First-principles data

Compound; Space group; System; Theory; Zero-phonon line (ZPL) for electron capture at q = +2 [eV]; d_FC (electron capture, initial charge state +2) [eV]; ⟨ħω⟩ (e⁻ capture, initial q = +2) [meV]; Emission peak energy for radiative electron capture in charge state +2 [eV]; Photoluminescence linewidth at 300 K for recombination of a conduction-band electron with the defect in charge state +2 [eV]
copper niobium oxide (CuNbO3); P2_1/c; Cu_i defect; r²SCAN with HSE06 band edges; 0.95; 0.39; 32; 0.56; 0.35